Simulation summary

r2SCAN run on SrCa3Al16O28 (P2) finished: unit cell volume = 604.3 Å³, number of atoms in the cell = 48
r2SCAN run on FeCuBe4 (F-43m) finished: volume of the conventional unit cell = 214.3 Å³, number of formula units Z = 4
SevenNet-l3i5 (machine-learned potential) run on Au2Ag3 (R-3m) finished: unit cell volume (hexagonal axes, 15 atoms) = 270.4 Å³
r2SCAN+U run on CoVO4 (I41md) finished: volume of the unit cell (24 atoms) = 221.0 Å³
r2SCAN run on KFe8Sc15S32 (R-3m) finished: unit-cell volume (hexagonal axes) = 3513 Å³, number of atoms in the cell = 168
SevenNet-l3i5+D3(BJ) (machine-learned potential) run on cubic perovskite barium metasilicate finished: volume of the conventional unit cell (5 atoms) = 55.50 Å³
MACE-MPA-0 (machine-learned potential) run on CuCoSnSe4 (Imma) finished: unit cell volume (Z = 4) = 590.8 Å³
r2SCAN run on Ba3Ag4Ga4 (Immm) finished: cell volume V (22 atoms) = 588.9 Å³
PBEsol run on HgZnS2 (P3m1) finished: cell volume = 88.80 Å³, number of formula units Z = 1
PET-OMat-S (machine-learned potential) run on TiRu2Ta (P4/mmm) finished: unit cell volume (4 atoms) = 61.24 Å³
r2SCAN run on SrZn2Al2 (I4/mmm) finished: volume of the conventional unit cell = 203.4 Å³, number of atoms in the cell = 10
PBE0 run on CrB-type NbB (Cmcm) finished: conventional cell volume (Z = 4) = 90.08 Å³
SCAN+rVV10 run on Pb2TaO4 (I4/mmm) finished: cell volume (Z = 2) = 210.7 Å³
r2SCAN run on NiAs-type CuSn finished: cell volume (4 atoms) = 74.32 Å³, volume per atom = 18.58 Å³
PBEsol run on LaTaO4 (Cmc21) finished: cell volume V = 323.8 Å³, number of formula units Z = 4
PBE run on Mg2CuAlGe2 (P-4m2) finished: unit cell volume = 107.5 Å³, number of atoms in the cell = 6
PBEsol run on MgZnSe2 (P3m1) finished: volume of the conventional unit cell (4 atoms) = 97.12 Å³, volume per atom = 24.28 Å³
r2SCAN run on strontium scandate (SrSc2O4) (Pnma) finished: unit cell volume (28 atoms) = 348.9 Å³
HSE06 run on Ca3SnSe4 (P4/mmm) finished: cell volume = 213.0 Å³, number of formula units Z = 1
r2SCAN+rVV10 run on InSb2Se3 (P-3m1) finished: cell volume V (12 atoms) = 330.1 Å³, volume per atom = 27.51 Å³
r2SCAN run on Zn2SnGeP4 (I-4) finished: unit cell volume (16 atoms) = 338.8 Å³
MACE-MPA-0 (machine-learned potential) run on Zr8Sn2C4SbAs (Imm2) finished: unit-cell volume (32 atoms) = 559.5 Å³, volume per atom = 17.48 Å³
PBEsol run on ZrTiO4 (Pmn21) finished: cell volume V = 225.3 Å³, number of atoms in the cell = 12
r2SCAN run on NiMo6S8 (P-1) finished: cell volume (Z = 1) = 267.8 Å³